Simulation summary

compound, symmetry, method, result
CsAu2As, No. 74, r2SCAN, magnetic moment 0.00 μB/formula unit
Na4TeO5, No. 2, r2SCANh, net magnetic moment per formula unit 0.00 μB
In5Sb, No. 191, r2SCAN+rVV10, total spin moment 0.00 μB/formula unit
Zr2N2Te, P63/mmc, r2SCAN, total magnetic moment 0.00 μB/formula unit
Sr3ZnTa2O9, No. 164, r2SCAN, magnetic moment 0.00 μB/formula unit
SrSi2, No. 194, r2SCAN, magnetic moment 0.00 μB per formula unit
Sr2Ag2Sn, C2/c, r2SCAN, magnetic moment 0.00 μB/formula unit
MgCo8Al7, Pm-3m, r2SCAN, net magnetic moment per formula unit 0.00 μB